Simulation summary

| crystal | symmetry | system | functional | remark | E_f [eV atom⁻¹] | experimental value |
|---|---|---|---|---|---|---|
| Sc4Mo12N21 | Cm, no. 8 | - | GGA-PBEsol | - | -1.0 | - |
| LuSc3Nb4Si4 | I4mm, no. 107 | - | r2SCAN-L | doubtful: it includes the strain energy of another functional's geometry | -0.6 | - |
| Hf2Ru5GeB2 | P4/mbm, no. 127 | - | r2SCAN meta-GGA | - | -0.7 | - |
| HfTaSe4 | P-3m1, no. 164 | - | r2SCAN+rVV10+SOC | - | -1.2 | - |
| Ni9InGa2 | P4/mmm | - | r2SCAN meta-GGA | - | -0.2 | - |
| CaY2AgAu2Al3 | Amm2 | - | r2SCAN meta-GGA | - | -0.7 | - |
| δ-yttrium(II) hydride | Fm-3m, no. 225 | - | WC | - | -0.8 | formation enthalpy = -226 kJ/mol, or -0.782 eV/atom |
| Nb3Ta2N5 | Cm, no. 8 | - | GGA-PBEsol | - | -1.4 | - |
| Ga0.756In0.244Sb | F-43m | random alloy | r2SCAN+rVV10 | - | -0.2 | - |
| Y2Au2ZnHg2 | P-1, no. 2 | P-1 site ordering, fraction of unlike pairs = 25% | PET-MAD-S 1.6 (machine-learned potential) | - | -0.6 | - |
| SrCa7Mn6Cr2O23 | P1, no. 1 | - | r2SCAN+U | - | -2.6 | - |
| Sr2BiI | P4/mmm, no. 123 | - | GGA-PBEsol | - | -1.3 | - |
| BaTc2F11 | I4/mcm, no. 140 | - | r2SCAN meta-GGA | - | -2.8 | - |
| Mg3In2S6 | R3, no. 146 | - | r2SCAN+rVV10 | - | -1.2 | - |
| Mg5Al2Te4Se4 | I-4m2 | - | r2SCAN+rVV10 | - | -1.0 | - |
| Ti3Co5Al4 | Pmm2 | - | PET-OMat-S (machine-learned potential) | - | -0.4 | - |
| Au2As | Fm-3m | - | AM05 | - | 0.2 | - |
| Hf4Ru5Zn | P4/mmm, no. 123 | - | r2SCAN+SOC | - | -0.7 | - |
| cuprous hexafluoroantimonate (CuSbF6) | Fm-3m, no. 225 | - | SevenNet-l3i5 (machine-learned potential) | - | -2.1 | - |
| Co2WSi2 | I4/mmm, no. 139 | - | HSE06 hybrid DFT | doubtful: it includes the strain energy of another functional's geometry | 0.0 | - |
| MgBe3Se4 | P-43m, no. 215 | - | r2SCAN meta-GGA | - | -1.0 | - |
| Ba2SrCaAu | P4/mmm | - | PET-OMat-S (machine-learned potential) | - | -0.3 | - |
| IrSn2 | Fm-3m | - | rSCAN | - | -0.3 | - |
| Rb2PdGeO4 | P4_2/n, no. 86 | - | r2SCAN meta-GGA | - | -1.5 | - |
| La2AlWN5 | P2_12_12_1, no. 19 | - | r2SCAN meta-GGA | - | -1.3 | - |
| CoTaTe2 | P2_1/c, no. 14 | - | r2SCAN+rVV10 | - | -0.3 | - |
| MoTe | C2/m, no. 12 | - | r2SCAN+rVV10 | - | -0.3 | - |
| Y3HfO6 | P21/m | - | r2SCAN meta-GGA | - | -3.6 | - |
| Ca3SrNb2O9 | P-3m1 | - | r2SCAN meta-GGA | - | -3.0 | - |
| HgInF6 | P-1, no. 2 | - | r2SCAN meta-GGA | - | -2.0 | - |
| Y4InTe3 | Cmmm, no. 65 | - | r2SCAN+rVV10 | - | -1.3 | - |
| HfRuTi2N2 | Pm, no. 6 | - | GGA-PBEsol | - | -1.1 | - |